DFT results

We ran CHGNet 0.3.0 (machine-learned potential) on L21 MnFe₂Al (remark: not the ground state) and found that its unit cell volume (Z = 4) is 181.5 Å³ and its volume per atom is 11.35 Å³.
We ran r2SCAN on B2 C2 Th1 (space group P4/mbm) and found that its unit cell volume is 111.3 Å³ and its number of formula units Z is 2.
We ran HSE06 on Ca2 Hg1 Se4 Zn1 (space group R3m) and found that its unit cell volume (hexagonal axes) is 734.4 Å³ and its number of formula units Z is 3.
When C₁₀H₆Se₂ (space group P1̄) is calculated with HSE06+D3, the unit cell volume (Z = 2) is 440.7 Å³.
When β-trisilicon tetranitride (space group P6₃/m) is calculated with RPBE, the unit cell volume (14 atoms) is 149.9 Å³.
When Bi2 Ga1 Hf6 (space group P6̄2m) is calculated with r2SCAN, the unit cell volume (Z = 1) is 197.5 Å³.
When Bi1 La3 O1 (space group Pm3̄m) is calculated with r2SCAN+rVV10, the unit cell volume is 128.5 Å³ and the number of formula units Z is 1.
We ran RPBE on Sr₂CuO₂Cl₂ (SCOC) (space group I4/mmm) (remark: it relaxed far from the starting structure) and found that its unit cell volume (14 atoms) is 315.8 Å³.
We ran r2SCAN on Ba1 Bi3 Pt1 (space group Pmn2₁) and found that its unit cell volume (10 atoms) is 313.9 Å³ and its volume per atom is 31.39 Å³.
We ran r2SCAN on Heusler ZrNi₂In and found that its unit cell volume (Z = 4) is 246.7 Å³.
When B2 Ba2 Ca1 O6 (space group R3̄m) is calculated with WC, the unit cell volume (hexagonal axes, Z = 3) is 446.1 Å³.
When Mg3GaSn4 (space group Pmmm) is calculated with PBEsol, the unit cell volume is 182.9 Å³ and the number of formula units Z is 1.
We ran SevenNet-0 (machine-learned potential) on Ca2 La1 O6 Ru1 (space group C2/m) and found that its unit cell volume (Z = 2) is 284.3 Å³ and its volume per atom is 14.22 Å³.
When Be1 Bi1 Li1 (space group P6₃mc) is calculated with r2SCAN+rVV10, the unit cell volume is 109.8 Å³ and the number of formula units Z is 2.
We ran PBEsol on Pd1 Pr1 Sn1 (space group P6̄2m) and found that its unit cell volume is 199.4 Å³ and its number of atoms in the cell is 9.
When zinc-blende ScN (space group F-43m) is calculated with PET-MAD-S 1.6+D3(BJ) (machine-learned potential), the unit cell volume is 114.0 Å³ and the number of formula units Z is 4.